PBEsol run on rhombohedral In3Te2Se2 (R-3m) finished: net moment m per formula unit = 0.00 μ_B
r²SCAN0 run on triclinic Ga4Sr3O9 (P-1) finished: net moment = 0.00 μB/formula unit
r²SCAN+rVV10 run on orthorhombic Be2PN3 (Imm2) finished: net moment per formula unit = 0.00 μB
r²SCAN+U+rVV10 run on cubic Cr2MnO4 (Fd-3m) finished: magnetic moment = 1.00 μB per formula unit
r²SCAN+rVV10 run on rhombohedral LaKS2 (R-3m) finished: magnetic moment = 0.00 μB per formula unit
r2SCAN run on trigonal Nb6InS8 (P-3) finished: total magnetic moment = 0.00 μB per formula unit
HSE06 run on zinc-blende SrO finished: magnetic moment = 0.00 μB per formula unit
r2SCAN run on rhombohedral Fe6Si (R-3m) finished: magnetic moment = 14.8 μB per formula unit